Simulation summary

formula; space group; method; remark; result
Mo2CoB2; Immm; BEEF-vdW; -; volume of the conventional unit cell (Z = 2) 103.2 Å³
Na2Nb2SeS5; Cm; SevenNet-0 (machine-learned potential); -; "conventional cell volume 406.8 Å³; number of atoms in the cell 20; volume per atom 20.34 Å³"
Sr3ZrTi2O9; P4/mmm; PBEsol; -; unit cell volume (15 atoms) 189.7 Å³
intermetallic NbVW; P-3m1, #164; HSE06; -; "conventional cell volume 93.11 Å³; number of formula units Z 2"
SrAg2; Imma; PBEsol; -; cell volume (12 atoms) 294.1 Å³
Sb2BP2As; Cm, #8; LDA; -; "cell volume 520.5 Å³; number of atoms in the cell 24"
Pb3F4Br2; P-3m1, #164; SevenNet-l3i5 (machine-learned potential); -; "unit cell volume 232.5 Å³; number of atoms in the cell 9"
manganese aluminum (MnAl); I4_1/amd, #141; PET-OMat-S (machine-learned potential); -; unit cell volume (8 atoms) 107.8 Å³
SrCa3O4; C2/m; r2SCAN; -; "volume of the unit cell 234.1 Å³; number of formula units Z 2; volume per atom 14.63 Å³"
IrPtNi6Si8; Pm; PET-OMat-S (machine-learned potential); -; "unit-cell volume (16 atoms) 206.5 Å³; volume per atom 12.91 Å³"
PbFe5(HSO4)7(SO4)5; P1, #1; r²SCAN+U+rVV10; -; "unit cell volume 888.4 Å³; number of formula units Z 1"
glycine silver nitrate (C2H5AgN2O5); P2_1, #4; r²SCAN+rVV10; -; cell volume V (60 atoms) 543.6 Å³
La2AlGe2 (lanthanum aluminum germanide); Immm, #71; r2SCAN; -; "unit cell volume (10 atoms) 245.9 Å³; volume per atom 24.59 Å³"
Na3Li3CdCl8 (sodium lithium cadmium chloride); R-3m, #166; r2SCAN; -; cell volume (hexagonal axes, Z = 3) 941.4 Å³
intermetallic CaTaIr2Al; I-4m2, #119; PBEsol; -; unit-cell volume (10 atoms) 189.6 Å³
Ti20Ga7Sn8; Cmcm; r2SCAN; -; "unit cell volume 2464 Å³; number of formula units Z 4; volume per atom 17.60 Å³"
LiZrCl4 (lithium zirconium chloride); P2/m, #10; r²SCAN+rVV10; -; "volume of the conventional unit cell (6 atoms) 132.7 Å³; volume per atom 22.11 Å³"
intermetallic Gd3Pt13Pb2; Imm2, #44; r2SCAN; -; cell volume (36 atoms) 663.5 Å³
MgTiPt2; P4/mmm; r2SCAN; -; cell volume V (Z = 1) 61.84 Å³
C7H10Se5; P1, #1; r²SCAN+rVV10; -; "conventional cell volume 285.8 Å³; number of atoms in the cell 22"
InB3N2P2; Imm2, #44; GFN1-xTB (tight binding); doubtful: it relaxed to a cell whose proportions differ from the given one's by over 8%; "volume of the unit cell 211.6 Å³; number of atoms in the cell 16"
KAlSe2 (potassium aluminum selenide); I-42d, #122; r²SCAN+rVV10; -; "cell volume 447.6 Å³; number of formula units Z 4; volume per atom 27.97 Å³"
B2NP; Cm, #8; LDA; -; unit cell volume (8 atoms) 76.34 Å³
Sc5MgOs4; R-3m; r2SCAN; -; "cell volume V (hexagonal axes) 516.6 Å³; number of atoms in the cell 30"